- rhombohedral In-Ga compound InGa$_2$ (space group R-3m): the learned potential PET-MAD, at its own relaxed structure and not DFT's MLIP-relaxed volume 22.01 Å³/atom, formation energy from a machine learning potential at its own optimized geometries 0.063 eV atom⁻¹, ΔE$_{MLIP}$ vs. competing phases (all phases MLIP-relaxed) 63 meV per atom
- MgRu2Sb (space group P4/mmm): the learned potential PET-MAD, at its own relaxed structure and not DFT's MLIP-relaxed volume 15.44 Å³/atom, formation energy from a machine learning potential at its own optimized geometries -0.109 eV atom⁻¹, ΔE$_{MLIP}$ vs. competing phases (all phases MLIP-relaxed) 157 meV per atom